Calculated properties

## MgTi8O16 (P1, #1)
r2SCAN+U results
bulk modulus: 149 GPa

## cubic potassium metatantalate, under uniaxial strain of +1% in the [110] direction
DFT (LDA) results
energy relative to the unstrained cell: 1.182 meV/atom
uniaxial stress, positive in tension: 3.047 GPa

## KCuC2 (P42/mmc)
DFT (r2SCAN) results
static permittivity: 6.5

## ordered Sn0.125Ge0.125Si0.75 (Pmm2, #25)
SevenNet-0 (machine-learned potential) results
lowest optical phonon at the zone centre (negative if imaginary): 78.89 cm⁻¹

## Al5C3N (P63/mmc), Mg on Al's site, site 4f at 1/3 2/3 0.05, in the growth that favours it most
r2SCAN with HSE06 band edges results
formation energy with Fermi level in mid gap: 0.34 eV

## ScIn3 on BeTe(110)
r2SCAN with HSE06 band edges results
remark: this method failed its lab check
electron barrier: 1.76 eV
hole barrier: 0.64 eV

## NbW3 (Pm-3n, #223), (111) facet
DFT (r2SCAN) results
surface energy: 3.33 J/m2

## KPbO2 (P-1, #2)
DFT (r2SCAN) results
elastic constant (C11): 55.8 GPa
elastic constant (C12): 23.4 GPa
elastic constant (C13): 21.7 GPa
elastic constant (C22): 104 GPa
elastic constant (C23): 22.1 GPa
elastic constant (C33): 67.2 GPa

## Y2Ir2Cu (Immm, #71)
PBEsol with spin–orbit coupling results
plasma energy (a): 3.5 eV
plasma energy (b): 3.5 eV
plasma energy (c): 3.5 eV

## 2H-aluminium nitride, pair made of Be on the Al site and C on the N site (Be(Al)–C(N))
hybrid DFT (HSE06) results
binding energy (positive if they attract) (Fermi level at mid-gap): -0.72 eV
binding energy (positive if they attract) (Fermi level at the conduction band's bottom): -0.82 eV
binding energy (positive if they attract) (between neutral defects): 1.14 eV

## potassium sulfhydrate (KSH) (P21/m, #11)
DFT (r2SCAN) results
elastic constant (C44): 3.8 GPa
elastic constant (C55): 6.4 GPa
elastic constant (C66): 16.1 GPa
elastic constant (C15): 0.4 GPa
elastic constant (C25): -2.2 GPa
elastic constant (C35): -3.5 GPa

## K2ScPuO4 (P2/m, #10)
r2SCAN shifted to the HSE06 gap results
refractive index at long wavelengths: 2.00
electronic permittivity: 3.98
refractive index at 589 nm: 2.14
birefringence at long wavelengths: 0.204
birefringence at 589 nm: 0.335
onset of direct absorption at 1 per μm: 2.40 eV

## ordered Rb0.5Na0.5In2 (P6/mmm, #191)
DFT (r2SCAN) results
reflectance (450 nm): 63 %
reflectance (550 nm): 64 %
reflectance (633 nm): 61 %
reflectance (650 nm): 59 %

## CaLaCoNbO6 (Pc, #7)
r2SCAN+U results
largest spin moment within a sphere: 2.62 μB
best other order less best altermagnet: -5.1 meV per magnetic atom

## Nb3Al2N (P4132, #213), (221) facet
DFT (r2SCAN) results
surface energy: 2.25 J/m2

## Pd6PtZn (P4/mmm, #123)
DFT (r2SCAN) results
interband ε2 (0.5 eV): 111
interband ε2 (0.75 eV): 68
interband ε2 (1 eV): 50
interband ε2 (1.25 eV): 37
interband ε2 (1.5 eV): 30
interband ε2 (2 eV): 18

## anti-K2NiF4-type Ba4Bi2O
hybrid DFT (HSE06) results
computed least direct gap: 1.08 eV
computed band gap with spin-orbit coupling: 0.50 eV
density: 6.24 g/cm³
energy above competing phases: 6 meV/atom

## Nb2Co3Ir3 (Pmmm, #47)
DFT (r2SCAN) results
electrons per atom (filled shells, Nb 4d): 4.2
band centre from the Fermi level (filled shells, Nb 4d): -3.52 eV
electrons per atom (filled shells, Co 3d): 7.8
band centre from the Fermi level (filled shells, Co 3d): -2.19 eV
electrons per atom (filled shells, Ir 5d): 7.9
band centre from the Fermi level (filled shells, Ir 5d): -3.55 eV

## NaLaFeWO6 (P21)
r2SCAN+U results
largest spin moment within a sphere: 3.42 μB
best other order less best altermagnet: -2.6 meV per magnetic atom

## Y5RuAg4, (101) thin film, thickness t ≈ 10 Å (ordered-cell indices), Cu substitution at the outermost Ag sites
rev-vdW-DF2 results
density of states within about 0.2 eV of the Fermi level: 0.908 states/eV per atom

## CsHfW2Si6N12 (P-62m, #189)
DFT (r2SCAN) results
shear modulus: 52 GPa
Young's modulus: 135 GPa

## ZrMoSi (I4/mmm, #139)
DFT (r2SCAN) results
mean Bader basin volume (Zr): 15.0 Å³
mean Bader basin volume (Mo): 16.0 Å³
mean Bader basin volume (Si): 20.5 Å³

## Zr2Fe12P7 (P-6, #174)
DFT (r2SCAN) results
log moment slope with log volume: 3.32
hydrostatic bulk modulus: 181 GPa

## NASICON-type rubidium zirconium phosphate, Al on the Zr site (Al(Zr))
hybrid DFT (HSE06) results
remark: further charges may be stable
transition level above valence band (0/-1): 0.86 eV
transition level below conduction band (0/-1): 5.47 eV